Simulation summary

r²SCAN+rVV10 predicts that Fe1 Se2 Tl1 (space group C2/m) has an elastic shear modulus of 8.3 GPa, a Young modulus of 22.4 GPa, a Poisson ratio of 0.35, a volumetric mass density of 6.70 g/cm³, an inverse volume compressibility of 24.7 GPa and a universal anisotropic index of 5.0. r2SCAN gives Sc3MgZn8 (space group R3m) an elastic shear modulus of 51.9 GPa, a Young modulus of 130 GPa, a Poisson ratio of 0.25, a volumetric mass density of 5.75 g/cm³, an inverse volume compressibility of 87.4 GPa and a universal anisotropic index of 0.18. r2SCAN predicts that TiV2Cr (space group Immm) has an elastic shear modulus of 54.3 GPa, a Young modulus of 139 GPa, a Poisson ratio of 0.28, a volumetric mass density of 5.94 g/cm³, an inverse volume compressibility of 102 GPa and a universal anisotropic index of 0.24. r2SCAN predicts that B1 Pt2 Tm1 (space group P6$_2$22) has an elastic shear modulus of 56.2 GPa, a Young modulus of 153 GPa, a Poisson ratio of 0.36, a volumetric mass density of 14.9 g/cm³, an inverse volume compressibility of 180 GPa and a universal anisotropic index of 0.07.